BeGa2GeN4 (Pc, #7)
functional: r²SCAN
theoretical band gap: 3.0 eV